First-principles data

Task: estimate the r2SCAN meta-GGA result for Cu2Sb-type MnFeAs.
Answer: energy above hull (E_hull) 4 meV/atom, cohesive energy E_c 3.88 eV atom⁻¹, DOS(E_F) 0.34 per eV per atom, unenhanced Sommerfeld coefficient γ 2.40 mJ/(mol K²) and volumetric mass density 7.03 g/cm^3

Q: What does r2SCAN meta-GGA give for iron trihydride (FeH3) in Pm-3m?
A: The energy above hull (E_hull) is 391 meV/atom, the cohesive energy E_c is 2.53 eV atom⁻¹, the DOS(E_F) is 0.30 per eV per atom, the unenhanced Sommerfeld coefficient γ is 2.84 mJ/(mol K²) and the volumetric mass density is 5.17 g/cm^3.

Task: estimate the r2SCAN meta-GGA result for Cr5Ta3N4 in P4mm.
Answer: energy above hull (E_hull) 69 meV/atom, cohesive energy E_c 5.79 eV atom⁻¹, DOS(E_F) 0.26 per eV per atom, unenhanced Sommerfeld coefficient γ 7.4 mJ/(mol K²), volumetric mass density 10.84 g/cm^3 and formation energy with SOC -0.751 eV atom⁻¹

Q: What does r2SCAN meta-GGA give for YZn2Sn2 in Cmcm?
A: The energy above hull (E_hull) is 54 meV/atom, the cohesive energy E_c is 3.09 eV atom⁻¹, the DOS(E_F) is 0.26 per eV per atom, the unenhanced Sommerfeld coefficient γ is 3.05 mJ/(mol K²), the volumetric mass density is 7.14 g/cm^3 and the formation energy with SOC is -0.374 eV atom⁻¹.

Task: estimate the r2SCAN meta-GGA result for La3AuGe3 in Imm2.
Answer: energy above hull (E_hull) 46 meV/atom, cohesive energy E_c 4.75 eV atom⁻¹, DOS(E_F) 0.40 per eV per atom, unenhanced Sommerfeld coefficient γ 6.58 mJ/(mol K²), volumetric mass density 7.58 g/cm^3 and formation energy with SOC -0.923 eV atom⁻¹

Task: estimate the r2SCAN meta-GGA result for LaGaGe2 in P4/mmm.
Answer: energy above hull (E_hull) 205 meV/atom, cohesive energy E_c 4.07 eV atom⁻¹, DOS(E_F) 0.39 per eV per atom, unenhanced Sommerfeld coefficient γ 3.72 mJ/(mol K²) and volumetric mass density 6.70 g/cm^3

Task: estimate the r²SCAN+rVV10 result for LaYTe2 in R3m.
Answer: energy above hull (E_hull) 14 meV/atom, cohesive energy E_c 5.09 eV atom⁻¹, DOS(E_F) 0.36 per eV per atom, unenhanced Sommerfeld coefficient γ 3.44 mJ/(mol K²), volumetric mass density 6.37 g/cm^3 and formation energy with SOC -1.688 eV atom⁻¹

Task: estimate the r2SCAN meta-GGA result for YAuGa in Imm2.
Answer: energy above hull (E_hull) 0.0 meV/atom, cohesive energy E_c 4.38 eV atom⁻¹, DOS(E_F) 0.30 per eV per atom, unenhanced Sommerfeld coefficient γ 2.13 mJ/(mol K²), volumetric mass density 9.56 g/cm^3 and formation energy with SOC -0.947 eV atom⁻¹

Task: estimate the r2SCAN meta-GGA result for BaInSn4 in Immm.
Answer: energy above hull (E_hull) 45 meV/atom, cohesive energy E_c 3.24 eV atom⁻¹, DOS(E_F) 0.34 per eV per atom, unenhanced Sommerfeld coefficient γ 4.86 mJ/(mol K²), volumetric mass density 6.48 g/cm^3 and formation energy with SOC -0.324 eV atom⁻¹

Q: What does r2SCAN meta-GGA give for Ag3SnF8 in C222?
A: The energy above hull (E_hull) is 69 meV/atom, the cohesive energy E_c is 3.39 eV atom⁻¹, the DOS(E_F) is 0.44 per eV per atom, the unenhanced Sommerfeld coefficient γ is 12.5 mJ/(mol K²), the volumetric mass density is 4.61 g/cm^3 and the formation energy with SOC is -1.811 eV atom⁻¹.

Q: What does r2SCAN meta-GGA give for CaVRh2 in P4/mmm?
A: The energy above hull (E_hull) is 48 meV/atom, the cohesive energy E_c is 4.78 eV atom⁻¹, the DOS(E_F) is 0.43 per eV per atom, the unenhanced Sommerfeld coefficient γ is 4.04 mJ/(mol K²) and the volumetric mass density is 7.44 g/cm^3.

Q: What does r2SCAN meta-GGA give for Hf3Zn2Al4 in C2/m?
A: The energy above hull (E_hull) is 54 meV/atom, the cohesive energy E_c is 4.47 eV atom⁻¹, the DOS(E_F) is 0.26 per eV per atom, the unenhanced Sommerfeld coefficient γ is 5.49 mJ/(mol K²), the volumetric mass density is 8.38 g/cm^3 and the formation energy with SOC is -0.425 eV atom⁻¹.

Q: What does r2SCAN meta-GGA give for YCo2Al8 in Pbam?
A: The energy above hull (E_hull) is 0.0 meV/atom, the cohesive energy E_c is 4.28 eV atom⁻¹, the DOS(E_F) is 0.35 per eV per atom, the unenhanced Sommerfeld coefficient γ is 9.1 mJ/(mol K²) and the volumetric mass density is 4.06 g/cm^3.

Task: estimate the r2SCAN meta-GGA result for IrV2S4 in C2/m.
Answer: energy above hull (E_hull) 79 meV/atom, cohesive energy E_c 4.99 eV atom⁻¹, DOS(E_F) 0.27 per eV per atom, unenhanced Sommerfeld coefficient γ 4.48 mJ/(mol K²), volumetric mass density 6.16 g/cm^3 and formation energy with SOC -0.952 eV atom⁻¹

Task: estimate the r2SCAN meta-GGA result for Y5N in R-3m.
Answer: energy above hull (E_hull) 69 meV/atom, cohesive energy E_c 4.82 eV atom⁻¹, DOS(E_F) 0.70 per eV per atom, unenhanced Sommerfeld coefficient γ 9.90 mJ/(mol K²) and volumetric mass density 4.67 g/cm^3

Q: What does r2SCAN meta-GGA give for FeCoRh6 in P4/mmm?
A: The energy above hull (E_hull) is 29 meV/atom, the cohesive energy E_c is 5.30 eV atom⁻¹, the DOS(E_F) is 0.82 per eV per atom, the unenhanced Sommerfeld coefficient γ is 15.44 mJ/(mol K²) and the volumetric mass density is 11.35 g/cm^3.

Q: What does r2SCAN meta-GGA give for Y6Pd13Ga4 in Im-3m?
A: The energy above hull (E_hull) is 12 meV/atom, the cohesive energy E_c is 4.79 eV atom⁻¹, the DOS(E_F) is 0.41 per eV per atom, the unenhanced Sommerfeld coefficient γ is 21.8 mJ/(mol K²) and the volumetric mass density is 8.57 g/cm^3.

Q: What does r²SCAN+U give for Ac2MnCrO6 in Cmmm?
A: The energy above hull (E_hull) is 32 meV/atom, the DOS(E_F) is 0.04 per eV per atom, the unenhanced Sommerfeld coefficient γ is 1.0 mJ/(mol K²), the volumetric mass density is 8.79 g/cm^3 and the formation energy with SOC is -3.071 eV atom⁻¹.

Q: What does r²SCAN+rVV10 give for CrTiS4 in P2/m?
A: The energy above hull (E_hull) is 90 meV/atom, the cohesive energy E_c is 4.61 eV atom⁻¹, the DOS(E_F) is 0.37 per eV per atom, the unenhanced Sommerfeld coefficient γ is 5.16 mJ/(mol K²) and the volumetric mass density is 3.34 g/cm^3.

Q: What does r2SCAN meta-GGA give for Zr2WGe2 in P4/mbm?
A: The energy above hull (E_hull) is 56 meV/atom, the cohesive energy E_c is 6.06 eV atom⁻¹, the DOS(E_F) is 0.27 per eV per atom, the unenhanced Sommerfeld coefficient γ is 3.20 mJ/(mol K²), the volumetric mass density is 9.56 g/cm^3 and the formation energy with SOC is -0.641 eV atom⁻¹.

Q: What does r2SCAN meta-GGA give for SrMg2Sn in P4/nmm?
A: The energy above hull (E_hull) is 117 meV/atom, the cohesive energy E_c is 2.50 eV atom⁻¹, the DOS(E_F) is 0.20 per eV per atom, the unenhanced Sommerfeld coefficient γ is 1.88 mJ/(mol K²), the volumetric mass density is 3.55 g/cm^3 and the formation energy with SOC is -0.385 eV atom⁻¹.

Q: What does r2SCAN meta-GGA give for V6FeIn in Pm-3?
A: The energy above hull (E_hull) is 109 meV/atom, the cohesive energy E_c is 4.34 eV atom⁻¹, the DOS(E_F) is 0.67 per eV per atom, the unenhanced Sommerfeld coefficient γ is 12.56 mJ/(mol K²) and the volumetric mass density is 7.11 g/cm^3.

Q: What does r2SCAN meta-GGA give for LaMg4Ga2 in Cmmm?
A: The energy above hull (E_hull) is 6 meV/atom, the cohesive energy E_c is 2.72 eV atom⁻¹, the DOS(E_F) is 0.42 per eV per atom, the unenhanced Sommerfeld coefficient γ is 6.86 mJ/(mol K²) and the volumetric mass density is 3.90 g/cm^3.

Q: What does r2SCAN meta-GGA give for Sr2Ca2Pd3 in C2/m?
A: The energy above hull (E_hull) is 64 meV/atom, the cohesive energy E_c is 3.41 eV atom⁻¹, the DOS(E_F) is 0.38 per eV per atom, the unenhanced Sommerfeld coefficient γ is 6.30 mJ/(mol K²) and the volumetric mass density is 5.05 g/cm^3.